Computed values

Formula; Symmetry; Functional; Remark; Result
Zr3Ni2RuGa3; P-62m; r²SCAN; -; "magnitude of e²qQ/h at the Ni site 23.3 MHz; highest-frequency Ni NQR line 11.7 MHz; EFG Vzz (Ru) 18.6 ×10²¹ V/m²; ηQ(Ru) 0.00; magnitude of e²qQ/h at the Ru site 207 MHz; highest-frequency Ru NQR line 62.2 MHz"
NaGe2N3; Cmc2_1; r²SCAN; signs depend on the cell's orientation; "piezoelectric modulus d15 6.1 pC/N; piezoelectric modulus d24 0.4 pC/N; piezoelectric modulus d31 1.7 pC/N; piezoelectric modulus d32 0.5 pC/N; piezoelectric modulus d33 -2.5 pC/N"
amorphous Al34Ge31Si30Sr5 oxide; -; r2SCAN+rVV10; a learned potential made the glass; "minimum thermal conductivity at 300 K (Cahill-Pohl model) 0.99 W m-1 K-1; high-temperature k_min from the Cahill model 1.1 W m-1 K-1; longitudinal sound velocity 5.30 km/s; transverse sound velocity 3.05 km/s"
1L-indium monoselenide/1L-MoTeS; -; r2SCAN+rVV10 with HSE06 band edges; -; electron barrier from the bottom layer into the top layer 0.663 eV
YSc3BN5; Imm2; r²SCAN; -; formation energy per atom -1.32 eV per atom
CaLaAu2; Fm-3m; r²SCAN; -; "La 5d orbital occupancy per atom 2.6; DOS-weighted average of E − EF over occupied La 5d states -2.37 eV; La 4f orbital occupancy per atom 0.2; DOS-weighted average of E − EF over occupied La 4f states -2.52 eV; Au 5d orbital occupancy per atom 9.7; DOS-weighted average of E − EF over occupied Au 5d states -4.80 eV"
I41md TaAs(103) on Pnma Sr2Ge(001); -; r2SCAN+rVV10; this method failed a lab check: work of separation; ideal work of separation 1.57 J/m2
Zr2AlC; R-3m; TASK; -; calculated energy band gap 0.00 eV